Computed values

ScPd8Ga2 [C2/m] | DFT-r2SCAN | unit cell volume 333.3 Å³ | number of formula units Z 2
Sc2TeO6 [P321] | r²SCANh | unit cell volume (27 atoms) 317.2 Å³ | volume per atom 11.75 Å³
nickel disulfide [Pbca] | DFT-PBE | conventional cell volume (Z = 4) 227.0 Å³
MgCd6ZnS8 [P-42m] | DFT-r2SCAN | conventional cell volume 388.2 Å³ | number of formula units Z 1 | volume per atom 24.26 Å³